1. Ti3Zn in I4/mmm, #139: r2SCAN cell volume 129.6 Å³, number of atoms in the cell 8
2. InGaPAs in P-4m2: PET-MAD-S 1.6 (machine-learned potential) cell volume 193.6 Å³, number of formula units Z 2